{"formula": "As₄Cd₂Cs₂U", "sg": "C2/m", "xc": "r2SCAN+rVV10", "cell volume (18 atoms) [Å³]": 541.3}
{"formula": "Fe₂MnPdPt₂", "sg": "P4/mmm", "xc": "r²SCAN", "unit cell volume [Å³]": 85.32, "number of atoms in the cell": 6, "volume per atom [Å³]": 14.22}
{"formula": "Rh₂TeZn", "sg": "Fm-3m", "xc": "r²SCAN", "cell volume V [Å³]": 249.1, "number of formula units Z": 4}
{"formula": "C₃Si₃Sn₂", "sg": "Cmm2", "xc": "r²SCAN", "conventional cell volume [Å³]": 254.3, "number of formula units Z": 2}
{"formula": "Se₂Sn₃Te", "sg": "Cmc2₁", "xc": "rev-vdW-DF2", "conventional cell volume (Z = 4) [Å³]": 824.9, "volume per atom [Å³]": 34.37}
{"formula": "Co₂NiPt", "sg": "Cmmm", "xc": "EAM (force field)", "conventional cell volume (Z = 2) [Å³]": 94.06}
{"formula": "O₂RbY", "sg": "R-3m", "xc": "PBEsol", "unit cell volume (hexagonal axes) [Å³]": 230.4, "number of formula units Z": 3}
{"formula": "Ni₂O₅Si", "sg": "C2", "xc": "r2SCAN+U", "conventional cell volume (Z = 18) [Å³]": 1774}